Calculated properties

crystal; symmetry; system; method; intragrain lattice thermal conductivity along a for a grain size of 100 nm [W/m-K]; κ_L ∥ b (within one 100 nm grain) [W/m-K]; c-axis κ_ph within one 100 nm crystallite [W/m-K]
RuSi2; Cmce, no. 64; at a temperature of 600 K; r²SCAN; 7.8; 6.7; 6.4
Sr3LaMnCrO8; Amm2; at 600 K; r2SCAN+U; 2.6; 2.6; 2.1
NdZnAsO; P4/nmm; at 600 K; r²SCAN; 3.2; 3.2; 0.93
BiMnO3; C2/c; at 300 K; r2SCAN+U; 2.0; 1.8; 1.9